DFT results

At the r2SCAN-L level, tetragonal CsAuCl3 perovskite shows an E_form of -1.2 eV per atom.
At the DFT-PBEsol level, zinc blende AlSb shows a highest Γ-point phonon frequency including LO-TO splitting of 328 cm⁻¹ and a zone-centre longitudinal optic mode frequency of 328 cm⁻¹. Experiment gives AlSb (F-43m) a zone-centre LO phonon of 10.2 THz.
At the r2SCAN+rVV10 level, Ca5In2Sb6 (Pbam, No. 55) shows an energy offset between the first and second valence bands of 0.00 eV.
According to DFT-r2SCAN, Ti6IrSb (Pm-3, No. 200) has a Sb quadrupolar coupling constant CQ (absolute value) of 2.32 MHz and a highest zero-field quadrupole resonance frequency of the Sb nuclei of 0.631 MHz.
At the DFT-r2SCAN level, Ag2GaBSe4 (I-4, No. 82) shows an energy above the convex hull of 29 meV per atom, a cohesive energy of 3.44 eV per atom and a theoretical density of 5.78 g/cm^3.
According to DFT-r2SCAN, Ca2SnRuO6 (P2_1/c, No. 14) has an elastic stiffness constant C11 of 259 GPa, an elastic stiffness constant C12 of 142 GPa, an elastic stiffness constant C13 of 107 GPa, an elastic stiffness constant C22 of 295 GPa, an elastic stiffness constant C23 of 113 GPa and an elastic stiffness constant C33 of 290 GPa.
At the r2SCAN with HSE06 band edges level, a vacant Cs site in CsNO2 (P3_121, No. 152) (remark: further charges may be stable) shows a charge-state transition level (0/-1) referenced to the VBM of 1.94 eV and a charge-state transition level (0/-1) under the CBM of 2.35 eV.
At the DFT-r2SCAN level, Cu2TiIn (P6_3/mmc, No. 194) shows a theoretical electronic band gap of 0.0 eV.